First-principles data

Q: What does PET-OMAD-S (machine-learned potential) give for rock-salt NaF [Fm-3m]?
A: The unit cell volume is 100.4 Å³, the number of atoms in the cell is 8 and the volume per atom is 12.55 Å³.

Q: What does hybrid DFT (HSE06) give for PtCu2Al intermetallic [P4/mmm, tetragonal]?
A: The volume of the unit cell is 52.81 Å³ and the number of atoms in the cell is 4.

Q: What does DFT-PBE give for rock-salt ScN [Fm-3m]?
A: The conventional cell volume (8 atoms) is 91.78 Å³ and the volume per atom is 11.47 Å³.

Q: What does DFT (r2SCAN) give for the zirconium platinum carbide Zr2PtC [P6_3/mmc, hexagonal]?
A: The unit cell volume is 130.7 Å³ and the number of formula units Z is 2.

Q: What does PET-OMat-S (machine-learned potential) give for Ga4N2PAs [Amm2, orthorhombic]?
A: The volume of the conventional unit cell (16 atoms) is 264.5 Å³.

Q: What does DFT-PBE give for the iron nickel boride FeNiB2 [Amm2, orthorhombic]?
A: The unit cell volume is 64.34 Å³ and the number of atoms in the cell is 8.

Task: estimate the MACE-MPA-0 (machine-learned potential) result for Co4PtFe intermetallic [Pmm2, orthorhombic].
Answer: unit cell volume 72.88 Å³ and number of atoms in the cell 6

Q: What does DFT (r2SCAN) give for LiZn intermetallic [Cmmm, orthorhombic]?
A: The cell volume is 171.6 Å³, the number of atoms in the cell is 12 and the volume per atom is 14.30 Å³.

Task: estimate the r2SCAN+rVV10 result for the platinum rhodium telluride PtRhTe2 [R3m, rhombohedral].
Answer: cell volume (hexagonal axes) 269.8 Å³ and number of formula units Z 3

Q: What does DFT (r2SCAN) give for HfTiMoCu intermetallic [F-43m, cubic]?
A: The unit cell volume is 258.7 Å³ and the number of atoms in the cell is 16.

Task: estimate the DFT (r2SCAN) result for the strontium zirconium titanium oxide Sr2ZrTiO6 [P4/mmm, tetragonal].
Answer: unit cell volume 131.3 Å³ and number of atoms in the cell 10

Task: estimate the Stillinger-Weber (force field) result for Cd2STe [R3m, rhombohedral].
Answer: cell volume V (hexagonal axes) 349.6 Å³ and number of atoms in the cell 12

Task: estimate the hybrid DFT (HSE06) result for MoAl [Pmma].
Answer: volume of the unit cell (Z = 2) 60.05 Å³ and volume per atom 15.01 Å³

Task: estimate the PBE+D3(BJ) result for the cesium potassium fluoride CsK3F4 [Pm-3m, cubic].
Answer: unit cell volume 176.3 Å³ and number of atoms in the cell 8

Q: What does hybrid DFT (HSE06) give for orthorhombic LaGaO3?
A: The cell volume (Z = 4) is 235.9 Å³.

Q: What does DFT-PBE give for InGa3SbAs3 [Pmm2, orthorhombic]?
A: The volume of the conventional unit cell is 213.2 Å³ and the number of formula units Z is 1.

Q: What does vdW-DF2 give for Sc2Br4ICl [Cm, monoclinic]?
A: The unit cell volume (16 atoms) is 537.5 Å³.

Task: estimate the r2SCAN+D3(BJ) result for fluorite-type AuIn2.
Answer: unit cell volume 279.0 Å³ and number of formula units Z 4

Task: estimate the DFT (r2SCAN) result for SrZn2InSi [C2].
Answer: cell volume V 212.7 Å³, number of formula units Z 2 and volume per atom 21.27 Å³

Q: What does SevenNet-0 (machine-learned potential) give for K2MgGeSe4 [I-42m, tetragonal]?
A: The volume of the unit cell (Z = 2) is 454.7 Å³.

Q: What does PET-MAD-S 1.6 (machine-learned potential) give for the hafnium tin sulfide HfSnS4 [Imma, orthorhombic]?
A: The cell volume V (24 atoms) is 562.8 Å³ and the volume per atom is 23.45 Å³.

Q: What does DFT (r2SCAN) give for rutile GeO2 [P42/mnm]?
A: The cell volume V is 55.86 Å³ and the number of atoms in the cell is 6.

Task: estimate the DFT (r2SCAN) result for the calcium nickel phosphide Ca2Ni3P4 [P-4m2, tetragonal].
Answer: conventional cell volume (9 atoms) 137.6 Å³ and volume per atom 15.29 Å³

Q: What does DFT (r2SCAN) give for LaNi2Zn5 [Immm]?
A: The unit cell volume is 259.8 Å³, the number of atoms in the cell is 16 and the volume per atom is 16.24 Å³.

Task: estimate the MACE-MPA-0 (machine-learned potential) result for CaCO3 [R3m, rhombohedral].
Answer: cell volume (hexagonal axes, 15 atoms) 181.4 Å³

Task: estimate the DFT (r2SCAN) result for the neptunium fluoride Np2F9 [P422, tetragonal].
Answer: cell volume 131.6 Å³ and number of atoms in the cell 11

Task: estimate the DFT (LDA) result for YCuIn5 intermetallic [P4/mmm, tetragonal].
Answer: cell volume (7 atoms) 152.8 Å³ and volume per atom 21.83 Å³

Q: What does DFT (r2SCAN) give for MgSc2Pd3 intermetallic [P4/mmm, tetragonal]?
A: The volume of the conventional unit cell (6 atoms) is 103.3 Å³ and the volume per atom is 17.22 Å³.

Q: What does PET-OMAD-S+D3(BJ) (machine-learned potential) give for Bi2As2SeTe5 [P2/m, monoclinic]?
A: The volume of the unit cell is 277.0 Å³, the number of formula units Z is 1 and the volume per atom is 27.70 Å³.

Task: estimate the DFT (r2SCAN) result for the cobalt tungsten silicide Co5WSi4 [P4/mmm, tetragonal].
Answer: conventional cell volume 109.4 Å³, number of formula units Z 1 and volume per atom 10.94 Å³

Task: estimate the optB86b-vdW result for L12 Ni3Pt [Pm-3m].
Answer: conventional cell volume (4 atoms) 47.75 Å³

Task: estimate the r2SCAN+U result for Cs2TlNiO3 [P-1].
Answer: conventional cell volume (14 atoms) 328.4 Å³ and volume per atom 23.46 Å³